Calculated properties

ordered SnS0.25Se0.75 in R-3m, -3.6% uniaxial strain along [1-100]
functional: r²SCAN
lowest ω_opt(Γ) (< 0 if imaginary): -62.92 cm⁻¹

SnNiF6 in R-3
functional: HSE
lowest ω_opt(Γ) (< 0 if imaginary): 97.32 cm⁻¹

SnSi4GeC4 in Cm
functional: GGA-PBEsol
lowest ω_opt(Γ) (< 0 if imaginary): 102.9 cm⁻¹

wurtz-stannite CdCu2SiSe4, +2% uniaxial strain along [100]
functional: PET-OMat-S (machine-learned potential)
lowest ω_opt(Γ) (< 0 if imaginary): 30.75 cm⁻¹